Q: What does r²SCAN give for monoclinic AgBa<sub>2</sub>GaZn<sub>6</sub> (C2/m, no. 12)?
A: The width of the photon-energy range with hyperbolic dispersion is 0.00 eV and the average imaginary part of the interband relative permittivity (800–2500 nm) is 44.

Q: What does HSE06 give for tetragonal Au<sub>2</sub>BInS<sub>4</sub> (I-4, no. 82)?
A: The crystallographic density D<sub>x</sub> is 6.780 g cm⁻³, the avg. NN distance r<sub>NN</sub> is 2.152 Å, the lattice parameter along the a axis is 5.535 Å, the unit-cell edge length c is 10.36 Å and the mean separation ⟨d⟩ between gold and its 4 closest neighbors is 2.527 Å.

Task: estimate the r2SCAN+U+rVV10 result for monoclinic Cl<sub>6</sub>GaSnTi (C2, no. 5).
Answer: average net Bader charge per Ga atom 0.79 e, average net Bader charge per Ti atom 1.91 e, average net Bader charge per Sn atom 1.36 e and average net Bader charge per Cl atom -0.68 e

Task: estimate the r²SCAN result for a (10-12) slab of hexagonal LiMoN<sub>2</sub> (P6<sub>3</sub>/mmc, no. 194).
Answer: γ<sub>surf</sub> 1.03 J/m2

Task: estimate the r2SCAN+rVV10 result for Ba3As2P (P-62m) (at 300 K).
Answer: median phonon mean free path for heat conduction 28 nm, median speed of heat-carrying phonons 1.8 km/s and median τ of heat-carrying phonons 13 ps

Q: What does r²SCAN give for monoclinic BaIn<sub>11</sub>Mg (C2/m, no. 12)?
A: The bare Drude plasma energy is 5.39 eV, the smallest eigenvalue of the unscreened plasma frequency tensor is 5.27 eV, the energy of the lowest plasmon mode is 10.73 eV, the plasmonic FOM (−Re ε/Im ε) at 633 nm is 1.3, the α<sub>s</sub> (opaque sample) is 18 % and the daylight transmittance of a 10 nm film is 14 %.

Q: What does r²SCAN give for tetragonal CuGaLa<sub>2</sub>Sb (P4/mmm, no. 123)?
A: The formation enthalpy is -0.58 eV per atom.

Task: estimate the HSE06 result for CuBr3 (R-3m).
Answer: mean atomic volume 27.4 Å³ per atom

Q: What does r²SCAN give for trigonal Ba<sub>3</sub>CuO<sub>9</sub>Te<sub>2</sub> (P-3m1, no. 164)?
A: The calculated band gap is 0.00 eV.

Q: What does r2SCAN+U give for monoclinic Co<sub>6</sub>O<sub>25</sub>Sr<sub>12</sub>Zn<sub>2</sub> (C2/m, no. 12)?
A: The electron DOS effective mass is 3.3 m_0, the effective density of states in the conduction band at 300 K is 1.5e+20 cm⁻³, the energy difference from the first conduction band to the next with the same spin is 0.52 eV, the hole effective mass m<sub>p</sub>* is 1.1 m_0, the hole DOS effective mass is 2.6 m_0 and the valence-band effective DOS at 300 K is 1e+20 cm⁻³.

Q: What does HSE06 give for C on N's site next to a vacancy of Al in wurtzite AlN (P63mc) (remark: C_N–v_Al(+4) can rearrange into a lower defect; C_N–v_Al(+4) may not be converged; C_N–v_Al can rearrange into a lower defect)?
A: The net spin magnetic moment m<sub>s</sub> at defect charge +4 is 0 μB.

Q: What does HSE06 give for tetragonal Ca<sub>2</sub>Ge<sub>3</sub>Ir<sub>4</sub>Zn (P-4m2, no. 115)?
A: The calculated band gap is 0.00 eV.

Task: estimate the r2SCAN+rVV10 result for monoclinic BiTeZr<sub>2</sub> (P2<sub>1</sub>/c, no. 14).
Answer: V<sub>zz</sub>(Bi) 22.3 ×10²¹ V/m², quadrupole asymmetry parameter for bismuth 0.86, magnitude of the Bi quadrupole coupling constant 228 MHz, highest pure quadrupole resonance frequency of bismuth 35.6 MHz, V<sub>zz</sub>(Te) 5.05 ×10²¹ V/m² and quadrupole asymmetry parameter for tellurium 0.47

Q: What does r²SCAN give for a (001) slab of tetragonal Ag<sub>2</sub>CuPSe<sub>4</sub> (I-4, no. 82)?
A: The γ<sub>surf</sub> is 0.26 J/m2.

Q: What does HSE06 give for rhombohedral AlMg<sub>2</sub>PaS<sub>6</sub> (R3, no. 146)?
A: The calculated band gap is 2.75 eV.

Task: estimate the r2SCAN+U+rVV10 result for monoclinic C<sub>5</sub>H<sub>11</sub>MnNO<sub>6</sub> (Cc, no. 9).
Answer: Bader volume averaged over N sites 11.1 Å³, Bader volume averaged over H sites 5.7 Å³, Bader volume averaged over Mn sites 10.1 Å³, Bader volume averaged over C sites 7.3 Å³ and Bader volume averaged over O sites 16.4 Å³

Task: estimate the r²SCAN result for orthorhombic AlPd<sub>8</sub>Sn<sub>2</sub> (Immm, no. 71).
Answer: mean atomic volume 16.2 Å³ per atom

Q: What does r²SCAN give for HfZrNi2Cu2In2 (P-4m2)?
A: The V<sub>zz</sub>(Cu) is 0.34 ×10²¹ V/m², the quadrupole asymmetry parameter for copper is 0.96, the magnitude of the Cu quadrupole coupling constant is 1.82 MHz and the highest pure quadrupole resonance frequency of copper is 1.04 MHz.

Q: What does r²SCAN give for cubic Co<sub>4</sub>CuTa (F-43m, no. 216)?
A: The B<sub>0</sub> is 202 GPa.

Q: What does r²SCAN give for cubic CrMnPtZn (F-43m, no. 216)?
A: The lightness (L*) is 73, the CIE 1976 a* coordinate is 1, the CIELAB yellow-blue coordinate b* is 0.00 and the CIELAB chroma C* is 1.

Task: estimate the r²SCAN result for Ca2YSn9 (P4/mmm).
Answer: density of states at the Fermi level 0.38 per eV per atom

Q: What does r²SCAN give for orthorhombic Al<sub>2</sub>MgSr (Cmcm, no. 63)?
A: The width of the photon-energy range with hyperbolic dispersion is 0.00 eV and the average imaginary part of the interband relative permittivity (800–2500 nm) is 38.

Q: What does r²SCAN give for orthorhombic AlB<sub>2</sub>Sc<sub>2</sub> (Cmmm, no. 65)?
A: The elastic constant C<sub>44</sub> is 153 GPa, the elastic constant C<sub>55</sub> is 153 GPa and the elastic constant C<sub>66</sub> is 151 GPa.

Task: estimate the r²SCAN result for rhombohedral AtFrO<sub>6</sub>Sr<sub>2</sub> (R3, no. 146).
Answer: hull distance 57 meV per atom, crystallographic density D<sub>x</sub> 6.10 g cm⁻³ and formation energy with SOC -1.598 eV per atom

Task: estimate the r2SCAN + spin-orbit coupling result for conduction electrons in monoclinic ordered AgBSe<sub>1.5</sub>S<sub>0.5</sub> (C2, no. 5).
Answer: S at carrier concentration 1e+18 cm⁻³ and T = 300 K -346 μV/K, S at carrier concentration 1e+19 cm⁻³ and T = 300 K -164 μV/K and S at carrier concentration 1e+20 cm⁻³ and T = 300 K -50 μV/K

Q: What does r2SCAN+U give for monoclinic BaFe<sub>2</sub>O<sub>12</sub>Se<sub>4</sub> (P2/c, no. 13)?
A: The Pugh ratio (K/G) is 2.09, the longitudinal speed of sound is 4.44 km/s, the transverse sound velocity is 2.40 km/s, the mean sound velocity v<sub>m</sub> is 2.68 km/s, the T<sub>Debye</sub> is 324 K and the amorphous limit of the lattice thermal conductivity is 0.85 W/m·K.

Task: estimate the PBEsol+DMFT result for MAX-phase CGaNb<sub>2</sub>.
Answer: maximum dynamically screened moment of a d shell in the paramagnetic state 0.059 μB and maximum instantaneous local moment of a d shell 1.695 μB

Task: estimate the r²SCAN result for cubic CGe<sub>2</sub>Nb<sub>4</sub> (Fd-3m, no. 227).
Answer: crystallographic density D<sub>x</sub> 8.29 g cm⁻³, decomposition energy ΔE<sub>d</sub> (compound minus competing phases) 107 meV per atom, atomization energy per atom 6.39 eV per atom and density of states at the Fermi level 0.30 per eV per atom

Q: What does r²SCAN give for Ru (temperature: 300 K) (remark: metallic, and in good metals electrons carry most of the heat; the lattice part leaves out scattering by electrons, so may be too high)?
A: The a-axis lattice thermal conductivity is 47 W/m·K, the b-axis lattice thermal conductivity is 47 W/m·K and the κ<sub>lat</sub> (c axis) is 77 W/m·K.
As measured, Ru (P63/mmc) has a thermal conductivity of 110 W/(m K) (in the basal plane, 273 K) and a thermal conductivity of 134 W/(m K) (along c, 273 K).

Task: estimate the r2SCAN+rVV10 result for monoclinic Ag<sub>2</sub>CdSSiTe<sub>3</sub> (Cm, no. 8).
Answer: elastic constant C<sub>44</sub> 17.9 GPa, elastic constant C<sub>55</sub> 20.5 GPa, elastic constant C<sub>66</sub> 9.1 GPa, elastic constant C<sub>15</sub> 0.0 GPa, elastic constant C<sub>25</sub> 1.2 GPa and elastic constant C<sub>35</sub> 0.4 GPa

Q: What does HSE06 give for the (100) surface of Ba3Si4 (P42/mnm) (ending in half a plane of Ba over Si, from the bulk band edges) (remark: The ionisation energy lies outside the usual range, so it may be wrong)?
A: The surface ionisation energy is 1.87 eV.

Task: estimate the r²SCAN result for hexagonal Co<sub>5</sub>Pt (P-62m, no. 189).
Answer: real permittivity ε′ at 633 nm -12 and imaginary relative permittivity (2nk) at 633 nm 38